Computed values

When Co3(P2O7)2 in No. 14 is calculated with r²SCAN+U, the volume of the conventional unit cell is 481.3 Å³ and the number of atoms in the cell is 42.

When Ta4Mo3 in No. 12 is calculated with PET-OMAD-S (machine-learned potential), the volume of the conventional unit cell is 231.6 Å³ and the number of formula units Z is 2.

We ran GGA-PBE on Ti8C5 in R-3m and found that its volume of the conventional unit cell (hexagonal axes, Z = 3) is 484.7 Å³.

We ran HSE on Lu3As5O12 in No. 146 and found that its volume of the conventional unit cell (hexagonal axes) is 1718 Å³, its number of formula units Z is 6 and its volume per atom is 14.32 Å³.

When lead hafnate in No. 33 is calculated with GGA-PBE, the volume of the conventional unit cell is 288.8 Å³ and the number of atoms in the cell is 20.

When Si7C in No. 156 is calculated with Tersoff (force field), the volume of the conventional unit cell (8 atoms) is 139.7 Å³.

When ZrNi2B2C in No. 139 is calculated with r²SCAN, the volume of the conventional unit cell (12 atoms) is 120.8 Å³ and the volume per atom is 10.07 Å³.

We ran r²SCAN on strontium gallate in No. 182 and found that its volume of the conventional unit cell is 209.9 Å³, its number of formula units Z is 2 and its volume per atom is 14.99 Å³.

We ran GGA-PBEsol on In3Al2P4Sb in No. 160 and found that its volume of the conventional unit cell (hexagonal axes) is 747.0 Å³, its number of formula units Z is 3 and its volume per atom is 24.90 Å³.

When BaSrPdSi in No. 160 is calculated with HSE, the volume of the conventional unit cell (hexagonal axes, 12 atoms) is 430.4 Å³ and the volume per atom is 35.87 Å³.

When Y4RhTeSe2 in No. 10 is calculated with r²SCAN+rVV10, the volume of the conventional unit cell (8 atoms) is 202.6 Å³ and the volume per atom is 25.33 Å³.

When gadolinium chromate(V) in No. 141 is calculated with MACE-MPA-0 (machine-learned potential), the volume of the conventional unit cell (Z = 4) is 338.7 Å³ and the volume per atom is 14.11 Å³.

We ran r²SCAN on La2Cu4As3P in Amm2 and found that its volume of the conventional unit cell is 365.8 Å³ and its number of formula units Z is 2.

When Ba3VAlO6 in C2/c is calculated with PBE+U, the volume of the conventional unit cell (44 atoms) is 697.0 Å³.

When Ti5MnIr6 in No. 10 is calculated with r²SCAN, the volume of the conventional unit cell (Z = 1) is 176.9 Å³.

We ran r²SCAN+SOC on InAl2AsSb2 in P3m1 and found that its volume of the conventional unit cell is 174.2 Å³ and its number of formula units Z is 1.